DFT results

orthorhombic Ti2CaO4 (Cmcm, #63) by PBEsol+DMFT → largest lasting moment of a d shell in the paramagnet 0.218 μB, largest instantaneous moment of a d shell 1.335 μB, mass enhancement of the quasiparticles 1.443
orthorhombic NbLi3S2Se2 (Cmm2, #35) by PBEsol+DMFT → largest lasting moment of a d shell in the paramagnet 0.043 μB, largest instantaneous moment of a d shell 1.663 μB
(010) monoclinic Al4Cu2Co surface (Cm, #8), t_film = 4.1 Å by PBEsol+DMFT → largest lasting moment of a d shell in the paramagnet 0.853 μB, largest instantaneous moment of a d shell 1.523 μB, mass enhancement of the quasiparticles 2.015
Mg14MnBi (P-6m2), neutral Mg vacancy (next to 12 Mg), 32-atom cell by PBEsol+DMFT → largest lasting moment of a d shell in the paramagnet 3.590 μB, largest instantaneous moment of a d shell 3.683 μB
RhPt2Al3 (P4/mmm) by PBEsol+DMFT → largest lasting moment of a d shell in the paramagnet 0.057 μB, largest instantaneous moment of a d shell 1.110 μB, mass enhancement of the quasiparticles 1.022
orthorhombic Ni3FeB4 (Pmm2, #25) by PBEsol+DMFT → largest lasting moment of a d shell in the paramagnet 0.773 μB, largest instantaneous moment of a d shell 1.824 μB, mass enhancement of the quasiparticles 1.974
tetragonal Ga3AlNi4Y8 (I4/mmm, #139) by PBEsol+DMFT → largest lasting moment of a d shell in the paramagnet 0.111 μB, largest instantaneous moment of a d shell 1.030 μB, mass enhancement of the quasiparticles 1.150
C6H23N3NiO7Se (P-1) by PBEsol+DMFT → largest lasting moment of a d shell in the paramagnet 1.858 μB, largest instantaneous moment of a d shell 1.897 μB